## tetragonal chromium iron gallium nitride (Cr2FeGaN) (P4/mmm, No. 123)
r²SCAN results
nearest-neighbour bond length d(Fe–N): 1.90 Å
nearest-neighbour bond length d(Cr–N): 1.99 Å
nearest-neighbour bond length d(Cr–Ga): 2.75 Å

## orthorhombic TaPd8Al2 intermetallic (Immm, No. 71)
r²SCAN results
nearest-neighbour bond length d(Pd–Al): 2.53 Å
nearest-neighbour bond length d(Ta–Pd): 2.68 Å

## monoclinic bismuth scandate (BiScO3) (C2/c, No. 15)
r²SCAN results
nearest-neighbour bond length d(Sc–O): 2.08 Å
nearest-neighbour bond length d(Bi–O): 2.17 Å

## triclinic (CNS3Br)(AsF6) (P-1, No. 2)
r2SCAN+rVV10 results
nearest-neighbour bond length d(C–N): 1.28 Å
nearest-neighbour bond length d(N–S): 1.61 Å
nearest-neighbour bond length d(As–F): 1.73 Å
nearest-neighbour bond length d(C–S): 1.75 Å
nearest-neighbour bond length d(C–Br): 1.85 Å
minimum S–S interatomic distance: 2.04 Å

## orthorhombic VIr2Pt intermetallic (Ama2, No. 40)
r²SCAN results
nearest-neighbour bond length d(V–Ir): 2.67 Å
minimum Ir–Ir interatomic distance: 2.68 Å
nearest-neighbour bond length d(Ir–Pt): 2.68 Å

## orthorhombic La3TeO7 (Cmcm, No. 63)
r²SCAN results
nearest-neighbour bond length d(Te–O): 2.05 Å
nearest-neighbour bond length d(La–O): 2.34 Å

## triclinic K2Cd(SeO4)2·2H2O (P-1, No. 2)
r²SCAN results
nearest-neighbour bond length d(H–O): 0.97 Å
nearest-neighbour bond length d(Se–O): 1.63 Å
nearest-neighbour bond length d(Cd–O): 2.27 Å
nearest-neighbour bond length d(K–O): 2.73 Å

## tetragonal lanthanum platinum gallium arsenide (La2Pt4Ga3As) (P-4m2, No. 115)
r²SCAN results
nearest-neighbour bond length d(Pt–Ga): 2.50 Å
nearest-neighbour bond length d(Pt–As): 2.54 Å
nearest-neighbour bond length d(La–Ga): 3.31 Å

## monoclinic Ca8Rh2Au intermetallic (Cm, No. 8)
r²SCAN results
nearest-neighbour bond length d(Ca–Rh): 2.86 Å
nearest-neighbour bond length d(Ca–Au): 3.08 Å

## LuPS4 (P21/c)
r2SCAN+rVV10 results
nearest-neighbour bond length d(P–S): 2.00 Å
nearest-neighbour bond length d(Lu–S): 2.66 Å

## CaMgP2Se6 (R3)
r2SCAN+rVV10 results
nearest-neighbour bond length d(P–Se): 2.20 Å
nearest-neighbour bond length d(Mg–Se): 2.74 Å
nearest-neighbour bond length d(Ca–Se): 2.95 Å

## monoclinic Rb2RhCl4F2 (C2/m, No. 12)
r2SCAN+rVV10 results
nearest-neighbour bond length d(Rh–F): 1.92 Å
nearest-neighbour bond length d(Rh–Cl): 2.32 Å
nearest-neighbour bond length d(Rb–F): 2.86 Å